First-principles data

At the r²SCAN+rVV10 with HSE06 band edges level, a S_Ga center in InGaS3 (space group Cmc2_1) (at the chemical potential limit most favorable to the defect) shows a midgap formation energy of 1.65 eV.

At the r²SCAN with spin–orbit coupling level, holes in GaTaF6 (space group Fm-3m) shows a S at carrier concentration 1e+18 cm⁻³ and T = 600 K of 715 μV K⁻¹, a S at carrier concentration 1e+19 cm⁻³ and T = 600 K of 517 μV K⁻¹, a S at carrier concentration 1e+20 cm⁻³ and T = 600 K of 320 μV K⁻¹ and a S at carrier concentration 1e+21 cm⁻³ and T = 600 K of 138 μV K⁻¹.

According to r2SCAN, CaNb3O6 (space group Immm) has a magnetic moment of 0.00 Bohr magnetons per atom.

According to r²SCAN+D3(BJ), Al4Se3S (space group P3m1) has an orientationally averaged effective hole mass (harmonic average) of 0.545 m_0.

At the GW (G0W0 from HSE06) level, YSc3In2N6 (space group P3m1) shows a calculated E_gap of 1.65 eV.

At the r²SCAN+U level, AcFeSbO6 (space group P-31c) shows a Sb quadrupolar coupling magnitude of 87.8 MHz, a highest-frequency Sb NQR line of 24.8 MHz, an oxygen electric field gradient (V_zz) of -7.73 ×10²¹ V/m², an EFG asymmetry parameter η at the O site of 0.84, an O quadrupolar coupling magnitude of 4.79 MHz and a highest-frequency O NQR line of 1.30 MHz.

At the r²SCAN with HSE06 band edges level, the Er3Si5/Ge(001) interface (remark: 4f levels left out) shows an n-SBH of 0.416 eV and a p-SBH of 0.237 eV.

According to PBEsol with spin–orbit coupling, Nb2CTeS (space group P3m1) has a T_c (μ* = 0.10) of 0.00 K and a T_c (μ* = 0.16) of 0.00 K.

At the HSE06 level, TaMnSe5 (space group P2_1/m) (remark: not the ground state) shows a calculated E_gap of 0.00 eV.

At the r²SCAN+rVV10 level, Pmmn CuTe(001) on Cmc21 Ge2ON2(110) (remark: this method failed a lab check: work of separation) shows a work of separation W_sep of 0.373 J m⁻².

According to r²SCAN+U, Sr3ScCrO6 (space group R-3c) (at 300 K) has a median speed of heat-carrying phonons along the highest-κ direction of 3.1 km s⁻¹ and a median lifetime of the phonons responsible for heat conduction along the easiest heat-flow direction of 3.7 ps.

At the r²SCAN+rVV10 level, cubic Ca2Ta2O7(110)/cubic Rb2PbCl6(110) shows a work of separation W_sep of 0.604 J m⁻², a shortest nearest-neighbour distance across the interface of 2.81 Å and a potential step due to the interface dipole of -0.771 eV.

According to r2SCAN, Zr6O5 (space group Imm2) has a mass density of 6.80 g/cc, an E_compound − E_competing phases of 16 meV/atom and a cohesive energy E_c of 7.02 eV/atom.

At the r2SCAN level, SrZn5 (space group Pnma) (remark: metallic, and in good metals electrons carry most of the heat) shows a Wiedemann–Franz electronic thermal conductivity at 300 K of 20 W/(m K), a K/μ of 1.80, a longitudinal wave velocity of 4.23 km s⁻¹, a transverse sound velocity of 2.39 km s⁻¹, an average acoustic velocity of 2.66 km s⁻¹, a Debye temperature θ_D of 298 K and a glass limit of κ_lat of 0.71 W/(m K).

At the r²SCAN+U+rVV10 level, NiTa2F12 (space group P-1) shows an in-plane electron effective mass of 20 m_0, an electron DOS effective mass of 12 m_0, an effective density of states in the conduction band at 300 K of 1e+21 per cm³, an energy of the next same-spin conduction band above the lowest conduction band of 0.02 eV, a ΔE from CBM to opposite-spin CBM of 0.44 eV and a m_h* of 18 m_0.

At the r2SCAN level, CsCa(CO3)2 (space group C2/c) shows a magnetic moment of 0.10 Bohr magnetons per atom.

According to r²SCAN+rVV10, RbCeMgTe3 (space group Cmcm) has a Mg quadrupolar coupling magnitude of 4.60 MHz and a highest-frequency Mg NQR line of 1.38 MHz.

According to r²SCAN+rVV10, K2Te2 (space group P-62m) has an rms atomic displacement of potassium per Cartesian direction at 0 K of 0.068 Å and an rms atomic displacement of tellurium per Cartesian direction at 0 K of 0.051 Å.

According to r2SCAN, LiTh2N3 (space group Immm) has an enthalpy of formation of -1.51 eV/atom.

According to r2SCAN, Cs3Ir8O16 (space group C2/m) has an enthalpy of formation of -0.96 eV/atom.

At the r²SCAN+rVV10 shifted to the HSE06 gap level, Ag5PSe4Br2 (space group Amm2) shows a calculated excess of the optical onset over the energy gap of 0.31 eV, a direct absorption onset at α = 10 μm⁻¹ of 2.80 eV, a direct absorption coefficient at 589 nm of 0.50 per μm and a photovoltaic efficiency limit of a 0.5 μm film from direct optical transitions of 16.1 %.

According to r2SCAN, Mg2Co5PtB2 (space group P4/mbm) has a magnitude of the spin contribution to the platinum magnetic moment in the presence of SOC of 0.46 μ_B and a total spin magnetic moment with spin-orbit coupling of 4.11 μB per formula unit.

According to r2SCAN, Zr2IrIn (space group P4/mmm) has a CIELAB lightness of 77, a CIELAB a* of 0.00, a CIELAB b* of 1 and a metric chroma C*_ab of 1.

According to r2SCAN, BaGdO3 (space group R-3c) has a free-carrier plasma frequency of 3.00 eV, a √⟨v_F²⟩ of 4.63 ×10⁵ m/s, a figure of merit ρ_0λ of 26.3 ×10⁻¹⁶ Ω m² and a current spin polarization of 100 %.

According to OFR2, CdRh2 (space group Fd-3m) has an atomic volume of 16.0 Å³/atom.

According to r²SCAN+U+rVV10, AuTiF6 (space group P-1) (remark: without LO-TO splitting) has a highest optical phonon frequency at Γ of 629 cm-1.

At the HSE06 level, Sr2GaNbO6 (space group I4/m) shows an optical permittivity ε_opt of 4.18, a refr. index of 2.04, a birefringence of 0.007, a below-bandgap Fresnel reflectance of 0.118 and an electronic polarizability α_e of 15.1 Å³ per formula unit.

At the r2SCAN level, Sc2PdGe3 (space group Cm) shows an imaginary part of the interband dielectric function at 3 eV of 16 and an imaginary part of the interband dielectric function at 5 eV of 9.4.

According to r2SCAN, Mg2In2Sn (space group C2/c) has an imaginary part of the interband dielectric function at 3 eV of 10 and an imaginary part of the interband dielectric function at 5 eV of 2.2.

According to PBEsol+D3(BJ), zinc-blende BP (space group F-43m) ((111) in-plane biaxial strain of -3.6%) has an energy relative to the unstrained structure of 47.95 meV/atom and an average in-plane stress (σ_xx + σ_yy)/2 (tensile > 0) of -19.57 GPa.

According to r2SCAN, CaCo2SiC (space group Cmcm) has a bare intraband plasma frequency ħω_p of 3.69 eV, a lowest bare plasma energy over all polarisations of 3.37 eV, a lowest plasmon excitation energy of 17.51 eV, a solar absorptance of an opaque sample of 49 %, a T_vis of a 10 nm film of 22 % and a hyperbolic spectral bandwidth Δ(ħω) of 0.00 eV.

According to PBEsol, ZnAg2SiTe4 (space group I-42m) has a B_0 of 50 GPa.